r2SCAN+rVV10 predicts that the (102) InSbSe3 surface [Pnma, #62] (Se-terminated, with InSbSe beneath) has an energy of occupied surface states above the valence band maximum of 0.11 eV, an unoccupied surface-state position below the conduction band edge of 0.27 eV and a tensile surface stress τ averaged over in-plane directions of 0.3 N/m.

r2SCAN meta-GGA predicts that V2O3(SeO3)2 [P2_1/c, #14] has a bulk modulus divided by modulus of rigidity of 1.63, a longitudinal elastic wave velocity (vl) of 4.62 km/s, a vt of 2.69 km/s, an average speed of sound of 2.98 km/s, a Debye temperature of 374 K and a theoretical minimum κL of 0.99 W/m·K.

r2SCAN with HSE06 band edges gives a vacant O site in cordierite (Mg2Al4Si5O18) (16m site (0.08, 0.06, 0.15), most favorable growth conditions for the defect) a formation energy E_f of the defect with charge +2 for a Fermi level at the top of the valence band of -4.24 eV, a formation energy E_f of the defect with charge +1 for a Fermi level at the top of the valence band of -0.59 eV, a formation energy E_f of the defect with charge 0 for a Fermi level at the top of the valence band of 1.76 eV and a formation energy E_f of the defect with charge -1 for a Fermi level at the top of the valence band of 8.61 eV.

r2SCAN+rVV10 gives C15H14O5S [P-1, #2] a C 2p PDOS per atom integrated over occupied states of 2.8, a normalized first moment of the occupied C 2p projected density of states about the VBM of -4.83 eV, a H 1s PDOS per atom integrated over occupied states of 0.7, a normalized first moment of the occupied H 1s projected density of states about the VBM of -5.44 eV, an O 2p PDOS per atom integrated over occupied states of 4.5 and a normalized first moment of the occupied O 2p projected density of states about the VBM of -4.27 eV.

r2SCAN shifted to the HSE06 gap gives KAlF4 [P21/m] a refractive index extrapolated to infinite wavelength of 1.37, an electronic contribution to the dielectric constant of 1.87, an optical constant n at 589 nm of 1.37, a zero-frequency electronic birefringence Δn(0) of 0.002, a birefringence Δn at 589 nm of 0.002 and a Vd of 140.

r2SCAN shifted to the HSE06 gap gives CaMnSe2 [P-3m1] an ordinary refractive index at 589 nm of 2.65 and a refractive index at 589 nm for light polarized along c of 2.66.

r2SCAN meta-GGA gives Hf2AuZn [P4/mmm, #123] a Hf–Au nearest-neighbor distance of 2.93 Å and a Hf–Zn nearest-neighbor distance of 2.93 Å.

r2SCAN+U predicts that Cr2ZrSbO8 [Cmmm] has a G of 105 GPa, an elastic modulus (E) of 272 GPa, a Poisson's ratio ν of 0.29, a mass density of 5.60 g cm⁻³, a bulk modulus of elasticity of 216 GPa and a universal anisotropy factor AU of 1.7.